According to r²SCAN+rVV10, AuBrF in Imma has an E_hull of 71 meV/atom, a cohesive energy of 2.61 eV/atom, a DOS at EF of 0.18 per eV per atom, a γ_band of 1.29 mJ/(mol K²), a ρ_calc of 6.86 g/cm³ and a formation energy per atom including spin-orbit coupling of -0.543 eV/atom. According to r²SCAN, Sc2Ir5ZnSi2 in P4/mbm has an E_hull of 6 meV/atom, a cohesive energy of 6.34 eV/atom, a DOS at EF of 0.24 per eV per atom, a γ_band of 5.6 mJ/(mol K²), a ρ_calc of 12.96 g/cm³ and a formation energy per atom including spin-orbit coupling of -0.875 eV/atom. At the r²SCAN level, Y5Rh2In4 in Pbam shows an E_hull of 0.0 meV/atom, a cohesive energy of 4.52 eV/atom, a DOS at EF of 0.52 per eV per atom, a γ_band of 13.4 mJ/(mol K²) and a ρ_calc of 6.97 g/cm³. According to r²SCAN, LaRuSbO in P4/nmm has an E_hull of 21 meV/atom, a cohesive energy of 5.79 eV/atom, a DOS at EF of 0.29 per eV per atom, a γ_band of 2.72 mJ/(mol K²), a ρ_calc of 7.76 g/cm³ and a formation energy per atom including spin-orbit coupling of -1.889 eV/atom. According to r²SCAN, Pd4Au3In in I4/mmm has an E_hull of 0.0 meV/atom, a cohesive energy of 3.95 eV/atom, a DOS at EF of 0.17 per eV per atom, a γ_band of 3.28 mJ/(mol K²), a ρ_calc of 14.31 g/cm³ and a formation energy per atom including spin-orbit coupling of -0.316 eV/atom. At the r²SCAN level, Ti2Zn5Al in Pbam shows an E_hull of 0.0 meV/atom, a cohesive energy of 2.83 eV/atom, a DOS at EF of 0.48 per eV per atom, a γ_band of 9.12 mJ/(mol K²) and a ρ_calc of 6.37 g/cm³. At the r²SCAN level, SrAl5 in P6/mmm shows an E_hull of 63 meV/atom, a cohesive energy of 3.45 eV/atom, a DOS at EF of 0.40 per eV per atom, a γ_band of 5.58 mJ/(mol K²) and a ρ_calc of 2.98 g/cm³. According to r²SCAN, ordered TiFeRuGa0.5Al0.5 in P-4m2 has an E_hull of 80 meV/atom, a cohesive energy of 5.21 eV/atom, a DOS at EF of 0.28 per eV per atom, a γ_band of 2.68 mJ/(mol K²) and a ρ_calc of 7.85 g/cm³. At the r²SCAN level, FeCo14Ge in P4/mmm shows an E_hull of 67 meV/atom, a cohesive energy of 4.65 eV/atom, a DOS at EF of 0.67 per eV per atom, a γ_band of 25.3 mJ/(mol K²) and a ρ_calc of 8.95 g/cm³. At the r²SCAN level, Sr2Rh4SnBi3 in P-4m2 shows an E_hull of 43 meV/atom, a cohesive energy of 4.06 eV/atom, a DOS at EF of 0.55 per eV per atom, a γ_band of 12.9 mJ/(mol K²), a ρ_calc of 9.40 g/cm³ and a formation energy per atom including spin-orbit coupling of -0.476 eV/atom. According to r²SCAN, Ti2TaIn in P4/mmm has an E_hull of 0.0 meV/atom, a cohesive energy of 5.11 eV/atom, a DOS at EF of 0.65 per eV per atom, a γ_band of 6.16 mJ/(mol K²), a ρ_calc of 8.84 g/cm³ and a formation energy per atom including spin-orbit coupling of -0.186 eV/atom. At the r²SCAN level, PtIn4 in I4/mmm shows an E_hull of 44 meV/atom, a cohesive energy of 3.38 eV/atom, a DOS at EF of 0.42 per eV per atom, a γ_band of 4.95 mJ/(mol K²), a ρ_calc of 8.82 g/cm³ and a formation energy per atom including spin-orbit coupling of -0.321 eV/atom. At the r²SCAN level, LaNi3Zn2 in P6/mmm shows an E_hull of 30 meV/atom, a cohesive energy of 3.81 eV/atom, a DOS at EF of 0.47 per eV per atom, a γ_band of 6.60 mJ/(mol K²) and a ρ_calc of 8.10 g/cm³. At the r²SCAN level, Sr3Mg4 in I4/mmm shows an E_hull of 90 meV/atom, a cohesive energy of 1.75 eV/atom, a DOS at EF of 0.72 per eV per atom, a γ_band of 11.83 mJ/(mol K²) and a ρ_calc of 2.43 g/cm³. According to r²SCAN, Ba6RhAu2 in P2_1/c has an E_hull of 0.0 meV/atom, a cohesive energy of 3.20 eV/atom, a DOS at EF of 0.66 per eV per atom, a γ_band of 13.95 mJ/(mol K²), a ρ_calc of 5.60 g/cm³ and a formation energy per atom including spin-orbit coupling of -0.467 eV/atom. At the r²SCAN level, MgIr3Al2 in P4/mmm shows an E_hull of 5 meV/atom, a cohesive energy of 5.93 eV/atom, a DOS at EF of 0.17 per eV per atom, a γ_band of 2.34 mJ/(mol K²), a ρ_calc of 13.14 g/cm³ and a formation energy per atom including spin-orbit coupling of -0.864 eV/atom. At the r²SCAN level, La2ScPt3Ga4 in P-4m2 shows an E_hull of 98 meV/atom, a cohesive energy of 5.03 eV/atom, a DOS at EF of 0.60 per eV per atom, a γ_band of 14.1 mJ/(mol K²), a ρ_calc of 9.67 g/cm³ and a formation energy per atom including spin-orbit coupling of -0.990 eV/atom. According to r²SCAN, Sc5Ga3 in P6_3/mcm has an E_hull of 19 meV/atom, a cohesive energy of 4.17 eV/atom, a DOS at EF of 1.06 per eV per atom, a γ_band of 19.92 mJ/(mol K²) and a ρ_calc of 4.29 g/cm³. At the r²SCAN level, Zr20Sn13 in P2/m shows an E_hull of 3 meV/atom, a cohesive energy of 5.37 eV/atom, a DOS at EF of 0.53 per eV per atom, a γ_band of 41.2 mJ/(mol K²), a ρ_calc of 7.45 g/cm³ and a formation energy per atom including spin-orbit coupling of -0.637 eV/atom. According to r²SCAN, NbV2S in Cmcm has an E_hull of 50 meV/atom, a cohesive energy of 5.32 eV/atom, a DOS at EF of 0.88 per eV per atom, a γ_band of 8.32 mJ/(mol K²) and a ρ_calc of 6.89 g/cm³. According to r²SCAN, Rb6GeF12 in R-3 has an E_hull of 79 meV/atom, a cohesive energy of 3.59 eV/atom, a DOS at EF of 0.72 per eV per atom, a γ_band of 32.1 mJ/(mol K²) and a ρ_calc of 3.35 g/cm³. At the r²SCAN level, Zr2VAg in P4/mmm shows an E_hull of 51 meV/atom, a cohesive energy of 4.75 eV/atom, a DOS at EF of 0.78 per eV per atom, a γ_band of 7.40 mJ/(mol K²) and a ρ_calc of 7.23 g/cm³. At the r²SCAN level, ordered Ta0.75Nb0.25 in Cmcm shows an E_hull of 8 meV/atom, a cohesive energy of 7.57 eV/atom, a DOS at EF of 1.33 per eV per atom, a γ_band of 3.12 mJ/(mol K²), a ρ_calc of 14.62 g/cm³ and a formation energy per atom including spin-orbit coupling of -0.002 eV/atom. At the r²SCAN level, Ti4AuC3 in P6_3/mmc shows an E_hull of 4 meV/atom, a cohesive energy of 6.51 eV/atom, a DOS at EF of 0.42 per eV per atom, a γ_band of 8.00 mJ/(mol K²), a ρ_calc of 7.32 g/cm³ and a formation energy per atom including spin-orbit coupling of -0.895 eV/atom. According to r²SCAN, Ba8NiAu2Zn in P2/m has an E_hull of 65 meV/atom, a cohesive energy of 2.71 eV/atom, a DOS at EF of 0.81 per eV per atom, a γ_band of 22.8 mJ/(mol K²), a ρ_calc of 4.63 g/cm³ and a formation energy per atom including spin-orbit coupling of -0.266 eV/atom. According to r²SCAN, Ba2PdRhO6 in C2/m has an E_hull of 51 meV/atom, a cohesive energy of 4.78 eV/atom, a DOS at EF of 0.42 per eV per atom, a γ_band of 9.9 mJ/(mol K²) and a ρ_calc of 6.97 g/cm³. At the r²SCAN level, GdTl3 in Pm-3m shows an E_hull of 0.0 meV/atom, a cohesive energy of 2.87 eV/atom, a DOS at EF of 0.52 per eV per atom, a γ_band of 4.92 mJ/(mol K²), a ρ_calc of 11.94 g/cm³ and a formation energy per atom including spin-orbit coupling of -0.345 eV/atom. In experiments on it, the formation enthalpy is -35.22 kcal/mol (AuCu3 type, 298 K, DTA). At the r²SCAN level, Nb2VIr in Ama2 shows an E_hull of 49 meV/atom, a cohesive energy of 6.63 eV/atom, a DOS at EF of 0.56 per eV per atom, a γ_band of 5.28 mJ/(mol K²), a ρ_calc of 11.18 g/cm³ and a formation energy per atom including spin-orbit coupling of -0.474 eV/atom. At the r²SCAN level, ZrCoGa5 in P4/mmm shows an E_hull of 0.0 meV/atom, a cohesive energy of 3.93 eV/atom, a DOS at EF of 0.32 per eV per atom, a γ_band of 5.25 mJ/(mol K²) and a ρ_calc of 7.48 g/cm³. At the r²SCAN level, MnPd4Pt2 in P1 shows an E_hull of 54 meV/atom, a cohesive energy of 4.65 eV/atom, a DOS at EF of 1.27 per eV per atom, a γ_band of 20.86 mJ/(mol K²), a ρ_calc of 13.75 g/cm³ and a formation energy per atom including spin-orbit coupling of -0.218 eV/atom. According to r²SCAN, Y2Fe7B3 in P6/mmm has an E_hull of 50 meV/atom, a cohesive energy of 5.16 eV/atom, a DOS at EF of 0.26 per eV per atom, a γ_band of 7.4 mJ/(mol K²) and a ρ_calc of 6.63 g/cm³. According to r²SCAN, PrIrGe in Pnma (remark: 4f levels left out) has an E_hull of 25 meV/atom, a DOS at EF of 0.37 per eV per atom, a γ_band of 2.64 mJ/(mol K²), a ρ_calc of 11.14 g/cm³ and a formation energy per atom including spin-orbit coupling of -0.865 eV/atom.